Calculated properties

Q: What does r2SCAN meta-GGA give for LiSr2CoN2 (space group P42/mnm)?
A: The phonon cutoff frequency is 705 cm^-1, the highest Γ-point LO phonon wavenumber is 701 cm^-1, the average phonon frequency is 272 cm^-1, the T_D derived from the average phonon frequency is 522 K, the widest gap in the phonon density of states is 165 cm^-1 and the vibrational energy at 0 K is 50.6 meV/atom.

Q: What does r2SCAN+rVV10 give for hexagonal P₄O₁₀?
A: The number of electrons in occupied 3p states per P atom is 1.2, the occupied P 3p band center relative to the valence band maximum is -5.53 eV, the number of electrons in occupied 2p states per O atom is 4.9 and the occupied O 2p band center relative to the valence band maximum is -2.64 eV.

Q: What does r2SCANh give for TaInPb₂O₆ (space group P4/mmm)?
A: The calculated bandgap is 2.69 eV.

Q: What does r2SCAN meta-GGA give for Ga₃Rh₄Si (space group I4/mmm)?
A: The real dielectric function ε_1(633 nm) is 2.1 and the optical dielectric constant (imaginary part, 633 nm) is 14.

Q: What does r2SCAN + spin-orbit coupling give for hole carriers in ordered Mg₀.₂₅Hg₀.₇₅Te (space group P4̄3m) (remark: The undoped crystal's own electrons and holes change the coefficient by 10 μV/K or more up to 10¹⁸ per cm³ at 300 K, up to 10¹⁹ at 600 K and up to 10¹⁹ at 900 K, and the second set's often at heavier doping and lower temperature too. Those values, of which some even have their sign reversed, hang on the gap, and on giving electrons and holes the same relaxation time. r2SCAN usually makes a gap too narrow. HSE06 gives these bands a gap of 0.48 eV)?
A: The thermoelectric power (TEP) at 900 K with doping of 1e+18 per cubic centimetre is -80 uV/K, the thermoelectric power (TEP) at 900 K with doping of 1e+19 per cubic centimetre is 106 uV/K, the thermoelectric power (TEP) at 900 K with doping of 1e+20 per cubic centimetre is 224 uV/K and the thermoelectric power (TEP) at 900 K with doping of 1e+21 per cubic centimetre is 93 uV/K.

Task: estimate the r2SCAN+U result for CrLi₆Br₈ (space group I4/mmm).
Answer: hole effective mass in the ab plane 4.0 m_e and hole effective mass along [001] 1.6 m_e

Task: estimate the DFT (PBEsol) result for HgZn₅Se₃Te₃ (space group P3m1) (under 0.5 GPa).
Answer: harmonic mean of the directional hole effective masses 0.148 m_e and median energy of optical transitions 4.285 eV

Q: What does r2SCAN+U give for MoK₃F₆ (space group Fm3̄m)?
A: The E_form is -2.95 eV/atom.